Calculated properties

At the r2SCAN with spin-orbit coupling, by independent particles and with the shift to HSE06's gap, where absorption reaches 1 per μm level, trigonal Ga5As5H5I2BrCl2 in #156 (gap: HSE06, wavelength: 589, thickness: 500) (remark: 0.66 eV above the gap) shows a photon energy at which absorption reaches 1 per μm with spin-orbit coupling of 1.59 eV.